First-principles data

Within r2SCAN, NiSi (P4/nmm) (on the lattice of PdSi) is found to have a density of states within about 0.2 eV of the Fermi level of 0.371 states/eV per atom and a mean Fermi velocity of 5.250 10⁵ m/s.

Within r2SCAN, a (11-20) slab of Ta<sub>2</sub>TiSiC<sub>4</sub> (P3m1) (6.5 Å thick film) is found to have a density of states within about 0.2 eV of the Fermi level of 0.342 states/eV per atom.

Ga₂Zn₂YLa (P3̄m1, no. 164) was studied in LDA, where its density of states within about 0.2 eV of the Fermi level equals 0.530 states/eV per atom.

Within HISS+SOC, NbW<sub>7</sub> (P4/mmm) (under 16 GPa) is found to have a density of states within about 0.2 eV of the Fermi level of 0.233 states/eV per atom.

Au<sub>3</sub>Cu (I4/mmm) (-2.4% equibiaxial strain in (100)) was studied in r2SCAN, where its density of states within about 0.2 eV of the Fermi level equals 0.277 states/eV per atom, its mean Fermi velocity equals 11.58 10⁵ m/s, its energy relative to the unstrained cell equals 3.205 meV/atom and its mean in-plane stress, positive in tension equals -1.738 GPa.

ZrVSn (P4/nmm) was studied in HSE06, where its density of states within about 0.2 eV of the Fermi level equals 0.361 states/eV per atom.

Within r2SCAN, BaEu<sub>4</sub>Y<sub>4</sub> (I4/mmm) is found to have a density of states within about 0.2 eV of the Fermi level of 1.265 states/eV per atom, a spin polarisation near the Fermi level of 53.85 %, a shear modulus (Hill average) of 11.71 GPa, a Young's modulus (Hill average) of 29.77 GPa, an elastic constant C11 of 41.15 GPa and an elastic constant C12 of 2.32 GPa.

Within r2SCAN, Ti2RhC (R-3m) is found to have a density of states within about 0.2 eV of the Fermi level of 0.606 states/eV per atom and a mean Fermi velocity of 3.416 10⁵ m/s.

NpIr<sub>2</sub>Si<sub>2</sub> (P4/nmm) was studied in HSE06 (remark: not the ground state), where its density of states within about 0.2 eV of the Fermi level equals 0.508 states/eV per atom, its spin polarisation near the Fermi level equals 15.40 % and its largest spin moment on one atom equals 3.629 μB.

Within HSE06, a (001) slab of Ti<sub>2</sub>Au (I4/mmm) (16.7 Å thick film) is found to have a density of states within about 0.2 eV of the Fermi level of 0.924 states/eV per atom.

Co7Sn (Fm-3m) was studied in LDA+SOC, where its density of states within about 0.2 eV of the Fermi level equals 1.476 states/eV per atom, its largest spin moment on one atom equals 1.526 μB and its largest orbital moment on one atom, in size equals 0.075 μB.

Within HSEsol, BaMgZn (P4/nmm) (lattice parameters set to BaMgAu values) (remark: doubtful: the average over energy may be far from the value at the Fermi level itself, and can even change the other way) is found to have a density of states within about 0.2 eV of the Fermi level of 0.559 states/eV per atom.

Mo<sub>2</sub>Ni<sub>7</sub> (C2/m) was studied in PBEsol (remark: doubtful: it relaxed to a cell whose proportions differ from the given one's by over 8%), where its density of states within about 0.2 eV of the Fermi level equals 0.918 states/eV per atom.